| formula | Sommerfeld coefficient [mJ/(mol K²)], lab-measured |
|---|---|
| CeCu2.02Si2 (low-temperature C/T, heavy-fermion state) | 1099 |
| YbGa1.15Si0.85 (polycrystal, approximate, same for all compositions studied) | 8.1 |
| LaNi5 (polycrystal, Haucke compound) | 36.48 |
| Mo0.6Re0.4 (bcc) | 4.4 |